Calculated properties

We ran DFT (r2SCAN) on VWB2 [Amm2] and found that its unit cell volume is 77.50 Å³ and its number of atoms in the cell is 8.
When Co$_2$NiGa$_4$ [I4/mmm, No. 139] is calculated with DFT (r2SCAN), the unit-cell volume (Z = 2) is 183.0 Å³.
We ran MACE-MPA-0 (machine-learned potential) on tetragonal Fe2B [I4/mcm] and found that its conventional cell volume (Z = 4) is 108.3 Å³.
When Ge$_2$BiSb$_3$Te$_8$ [C222, No. 21] is calculated with DFT (PBE), the unit-cell volume (28 atoms) is 936.5 Å³.
We ran vdW-DF-cx on KTaO3 [Pm-3m] and found that its volume of the conventional unit cell (5 atoms) is 63.35 Å³ and its volume per atom is 12.67 Å³.
We ran DFT (r2SCAN) on Na$_3$CoFeO$_5$ [C2, No. 5] and found that its unit cell volume is 541.2 Å³ and its number of formula units Z is 4.
When Hf2Pt2ZnHg [P-1] is calculated with TM, the unit cell volume (6 atoms) is 105.3 Å³ and the volume per atom is 17.55 Å³.
We ran DFT (r2SCAN) on HoPd2Sb [Fm-3m, #225] and found that its unit cell volume (Z = 4) is 307.0 Å³ and its volume per atom is 19.19 Å³.
We ran DFT (r2SCAN) on LuHfNO$_2$ [I2$_1$2$_1$2$_1$, No. 24] and found that its unit-cell volume (Z = 4) is 254.8 Å³ and its volume per atom is 12.74 Å³.
We ran DFT (r2SCAN) on Nb6MoRh [I4/mmm] and found that its conventional cell volume (Z = 2) is 273.9 Å³.
We ran DFT (PBEsol) on Hf3ZrC2S2 [P-3m1] and found that its unit cell volume is 233.5 Å³, its number of formula units Z is 2 and its volume per atom is 14.59 Å³.
We ran DFT (PBE) on LuNiCd$_3$ [Pm-3m, No. 221] and found that its conventional cell volume is 303.0 Å³ and its number of atoms in the cell is 15.
We ran vdW-DF-cx on SrY$_3$Mg$_4$ [P4/mmm, No. 123] and found that its unit cell volume is 228.4 Å³ and its number of atoms in the cell is 8.
When AlAs3BIn [P3m1, #156] is calculated with DFT (PBEsol), the conventional cell volume (6 atoms) is 128.1 Å³.
When ScGaWO$_6$ [P-31c, No. 163] is calculated with vdW-DF3-opt1, the volume of the unit cell (18 atoms) is 195.1 Å³.
We ran DFT (PBEsol) on Sc$_4$S$_4$TeSe [C2/m, No. 12] and found that its volume of the conventional unit cell is 461.4 Å³ and its number of formula units Z is 2.
When Bi$_3$AlS$_6$ [Cmc2$_1$, No. 36] is calculated with r²SCAN+rVV10, the volume of the unit cell (Z = 4) is 974.4 Å³.
When MoC [P6$_3$/mmc, No. 194] is calculated with DFT (PBEsol), the unit cell volume is 41.01 Å³ and the number of formula units Z is 2.
We ran DFT (PBEsol) on LaAlPAs [R3m, No. 160] and found that its cell volume V (hexagonal axes, Z = 6) is 680.7 Å³.
When Ti$_3$MoSi$_8$ [P2/m, No. 10] is calculated with optB88-vdW, the unit cell volume is 173.7 Å³, the number of atoms in the cell is 12 and the volume per atom is 14.47 Å³.
When Y2PtZn [P4/mmm] is calculated with DFT (r2SCAN), the unit cell volume is 87.27 Å³, the number of atoms in the cell is 4 and the volume per atom is 21.82 Å³.
We ran PET-MAD-S 1.6 (machine-learned potential) on CsInBiH [P3m1, No. 156] and found that its volume of the conventional unit cell (4 atoms) is 132.6 Å³ and its volume per atom is 33.16 Å³.
We ran MS2 on Sr$_2$MgTe$_3$ [P-3m1, No. 164] and found that its unit cell volume (6 atoms) is 200.0 Å³.
When Zn$_2$PBr [I-42d, No. 122] is calculated with hybrid DFT (HSE06), the conventional cell volume is 384.3 Å³ and the number of formula units Z is 4.
When Cd3Zn3S5Se [P3m1] is calculated with PET-OMAD-S (machine-learned potential), the unit cell volume (Z = 1) is 269.2 Å³.
We ran DFT (r2SCAN) on Sr$_2$AlGeRu$_2$O$_{10}$ [P2/c, No. 13] and found that its unit cell volume (Z = 2) is 407.0 Å³.
We ran SevenNet-l3i5 (machine-learned potential) on Bi$_2$OTeCl$_2$ [P-4m2, No. 115] and found that its unit cell volume is 149.6 Å³ and its number of atoms in the cell is 6.
We ran DFT (r2SCAN) on Sr$_2$Zn$_3$Sn$_5$ [Ibam, No. 72] and found that its conventional cell volume (Z = 4) is 1046 Å³.
We ran PBE+D3 on trigonal Li$_2$ZrF$_6$ and found that its cell volume V is 100.8 Å³ and its number of formula units Z is 1.
When pyrite-type PdSe$_2$ is calculated with PET-OMat-S (machine-learned potential), the unit cell volume is 247.8 Å³ and the number of formula units Z is 4.
When SrCaLa$_2$Rh [P4/mmm, No. 123] is calculated with SG4, the volume of the unit cell is 182.0 Å³ and the number of atoms in the cell is 5.
We ran r²SCAN+U on BaFeF4 [I4/mcm] and found that its unit cell volume (Z = 4) is 408.2 Å³ and its volume per atom is 17.01 Å³.